Calculated properties

[LDA] In4Se3S [R3m]: calculated min. direct gap = 0.301 eV
[HSE06] MgZnGeO4 [Cm], on the lattice of MgZnHfO4 (remark: doubtful: a control may not isolate what it is meant to, or may not be quite as described): calculated E_gap = 2.9 eV
[HSE06] Cs2GaLiP2 [Ibam]: calculated E_gap = 2.0 eV
[r2SCAN] Al2AuBaPd [P4/nmm]: Ba 5p electron count per atom (filled states) = 5.9, occupied Ba 5p band centre relative to E_F = -13.36 eV, Pd 4d electron count per atom (filled states) = 9.4, occupied Pd 4d band centre relative to E_F = -3.46 eV, Au 5d electron count per atom (filled states) = 9.6, occupied Au 5d band centre relative to E_F = -5.13 eV
[r2SCAN] IrLa2Ni4Sb3 [P-4m2], Sn_Sb center (4-fold site), 8.33% Sn: DOS near E_F (about ±0.4 eV) = 0.848 states/eV per atom
[r2SCAN] SSe5Y6 [C2/m]: electric field gradient V_zz at S = 0.22 ×10²¹ V/m², EFG asymmetry parameter η at the S site = 0.51, S NQCC (absolute value) = 0.370 MHz, maximum sulfur nuclear quadrupole resonance (NQR) frequency = 0.193 MHz
[r2SCAN] AgC4Zr6 [Cmcm]: plasma energy ħω_p = 2.34 eV, r.m.s. Fermi speed = 2.89 ×10⁵ m/s, electrical resistivity times electron MFP = 28.3 ×10⁻¹⁶ Ω m², minimum plasma frequency = 1.61 eV, ω_p,max = 2.85 eV, ρλ product along the best axis = 19.6 ×10⁻¹⁶ Ω m²
[r2SCAN] MgO13Te6 [R-3], at 600 K: frequency ω at which the normalized cumulative κ_L reaches 50% = 34 1/cm, frequency ω at which the normalized cumulative κ_L reaches 90% = 162 1/cm
[r2SCAN] HfPd6Sc5 [Immm]: unscreened Drude plasma energy = 5.85 eV, lowest of the three principal unscreened plasma energies = 5.49 eV, lowest volume plasmon energy E_p = 11.03 eV, plasmonic FOM (−Re ε/Im ε) at 633 nm = 0.87, percentage of solar radiation absorbed by an opaque slab = 38 %, visible light transmittance of a 10 nm film = 59 %
[r2SCAN+rVV10 and r2SCAN] Cd5SeS4 [R3m]: electron polaron coupling constant α = 0.486, electron polaron binding energy = 17 meV, effective mass of the electron polaron = 0.15 m0, Fröhlich coupling constant α for holes = 1.39, hole-polaron binding energy E_b = 49 meV
[r2SCAN] La3Ni7Pd2 [R-3m]: maximum ρλ over the transport axes = 30.1 ×10⁻¹⁶ Ω m²
[PET-OMat-S (machine-learned potential)] CuGeP2 [I-42d] (remark: without LO-TO splitting): highest phonon wavenumber at q = 0 (without LO–TO splitting) = 344 1/cm
[r2SCAN+U] Mg2MnO8P2 [P21/c]: specific heat capacity at 300 K = 0.735 J/(g K)
[r2SCAN+rVV10] Bi3InS6 [Cm], Zn_Bi center (site 3 of 3), 1 in 9: lattice constant a = 6.795 Å, unit-cell edge length b = 3.917 Å, c-axis length = 18.70 Å, mean dopant–neighbour distance over the 6 closest atoms = 2.990 Å, change in average atomic volume = -1.908 %
[r2SCAN+rVV10] (110)-oriented AgGaSeTe surface [Cc], terminated by Ag over Te and Ag, from the bulk band edges: VBM depth below vacuum = 5.0 eV
[r2SCAN+U] Mg30CoVO32 [P4/mmm]: average Bader charge of Mg = 1.74 e, average Bader charge of Co = 1.31 e, average Bader charge of V = 1.46 e, average Bader charge of O = -1.72 e
[r2SCAN] L12 MgPt3: superconducting gap parameter Δ = 0.17 meV, spread in the pairing gap Δ = 52 %, London penetration depth λ_L = 36 nm, coherence length ξ = 430 nm, electronic specific heat coefficient γ including electron-phonon enhancement = 14 mJ/(K² mol of formula units), spin-summed density of states at the Fermi energy = 0.96 per eV per atom
[SCAN0] Se2Si [C2/c]: calculated E_gap = 3.6 eV; vs lab value: Se2Si (phase not stated): band gap = 2.4 eV
[r2SCAN] AlMn3Ta2 [P4/mmm], -1.2% biaxial strain in the (110) plane: DOS near E_F (about ±0.2 eV) = 0.786 states/eV per atom, spin polarisation in the vicinity of the Fermi level = 14.20 %, max. atomic spin moment m_s = 2.554 μ_B
[PBEsol] NaO3Re [Pm-3m]: mass per unit volume = 7.56 g/cm³, energy relative to the most stable decomposition products = -27 meV per atom, electronic DOS g(E_F) = 0.30 per eV per atom
[r2SCAN] Ac6O12Tc [R-3]: magnetization = 0.035 T
[r2SCAN with HSE06 band edges] Mg2GaSbN4 [Pmn21], Si on Sb's site, in equilibrium with the phases into which the crystal would decompose (remark: further charges may be stable): formation energy E_f of the defect with charge +1 for a Fermi level at the top of the valence band = 2.07 eV, formation energy E_f of the defect with charge 0 for a Fermi level at the top of the valence band = 1.93 eV, formation energy E_f of the defect with charge -1 for a Fermi level at the top of the valence band = 3.07 eV
[r2SCAN+rVV10 shifted to the HSE06 gap] FrKS [P4/nmm]: photon energy at which the direct absorption coefficient reaches 1 μm⁻¹ = 3.26 eV, calculated onset–gap separation (E_onset − E_gap) = 0.31 eV, photon energy at which the direct absorption coefficient reaches 10 μm⁻¹ = 3.89 eV, absorption coefficient at 589 nm from direct transitions = 0.00 per μm, photovoltaic efficiency limit of a 0.5 μm film from direct optical transitions = 2.2 %
[r2SCAN] CuLaS2 [P21/c], self-localized electron (remark: no self-trapped carrier was found): self-trapping energy E_ST = 0.00 eV
[r2SCAN] Ca2Ge3Pt2 [Cmcm]: calculated E_gap = 0.0 eV
[HSE06] Ni4Pt7 [P-1]: calculated E_gap = 0.0 eV
[r2SCAN] CoGaNi14 [Amm2]: electric field gradient V_zz at Co = -3.30 ×10²¹ V/m², EFG asymmetry parameter η at the Co site = 0.63, Co NQCC (absolute value) = 33.5 MHz, maximum cobalt nuclear quadrupole resonance (NQR) frequency = 6.88 MHz, electric field gradient V_zz at Ga = -0.46 ×10²¹ V/m², EFG asymmetry parameter η at the Ga site = 0.09
[r2SCAN+U] F5MgNi [P21/c], at 600 K: cutoff frequency for 50% of the phonon heat transport in 100 nm grains = 66 1/cm, cutoff frequency for 90% of the phonon heat transport in 100 nm grains = 255 1/cm
[r2SCAN+rVV10] Sb11Sn [P3m1]: compression modulus = 38 GPa
[r2SCAN] InLu2OSc [P4/mmm]: DOS near E_F (about ±0.2 eV) = 0.683 states/eV per atom
[r2SCAN] CoNi [Pnma]: electronic DOS at the Fermi energy = 0.66 per eV per atom
[PBEsol] AgCaInY [F-43m], Si_In center, 1 in 8: substitution energy = -0.3 eV